At the r2SCAN-L level, HfSnPtS₆ in No. 156 (remark: doubtful: it includes the strain energy of another functional's geometry) shows an E_f of -0.90 eV/atom.
At the r²SCAN level, TiNb4Mo3 in Pmmm shows a net spin moment of 0.00 μ_B/atom.
According to r2SCAN with HSE06 band edges, the HfRu/c-BN(110) metal-semiconductor junction (remark: this method failed its lab check) has an n-type Schottky barrier height of 2.90 eV and a p-type Schottky barrier height of 2.88 eV.
At the r2SCAN+rVV10 level, RbSrCdCl5 in C2/c shows an effective mass of electrons of 0.55 m_e.
Experimentally, GaN (P63mc) has a zone-centre LO phonon of 741 cm⁻¹ (E1, Raman). At the PBE+D3 level, hexagonal gallium nitride (remark: the highest of several in any direction) shows a zone-center LO phonon frequency of 714 cm-1.
According to r²SCAN, Ba2Au3Ga4Ge in C222 has a length of lattice vector a of 6.523 angstrom, a length of lattice vector b of 6.552 angstrom and a lattice parameter c of 10.65 angstrom.
At the r2SCAN+rVV10 level, GaSiSe in R-3m shows a square root of the per-axis mean-square displacement (MSD) of Ga at 0 K of 0.044 angstrom, a square root of the per-axis mean-square displacement (MSD) of Si at 0 K of 0.049 angstrom and a square root of the per-axis mean-square displacement (MSD) of Se at 0 K of 0.043 angstrom.
According to r2SCAN+rVV10, Ge₇Se₉₃ glass (remark: a learned potential made the glass) has a harmonic lattice specific heat C_V at 100 K of 0.227 kJ/(kg K), a harmonic lattice specific heat C_V at 150 K of 0.267 kJ/(kg K), a harmonic lattice specific heat C_V at 200 K of 0.286 kJ/(kg K), a harmonic lattice specific heat C_V at 250 K of 0.296 kJ/(kg K), a harmonic lattice specific heat C_V at room temperature of 0.302 kJ/(kg K) and a harmonic lattice specific heat C_V at 400 K of 0.309 kJ/(kg K).